{"compound": "ZnHgMg2Se4", "space_group": "I-42m", "system": "nitrogen replacing selenium", "method": "DFT-HSE06", "transition level above valence band (+1/-1) [eV]": 0.67, "transition level below conduction band (+1/-1) [eV]": 1.46}
{"compound": "La2MgSiO6", "space_group": "I4/m", "method": "DFT-HSE06", "lattice constant a [Å]": 5.359, "lattice constant c [Å]": 7.636, "density [g/cm³]": 6.455, "mean distance to the nearest neighbour [Å]": 1.960, "shortest distance between two atoms [Å]": 1.789}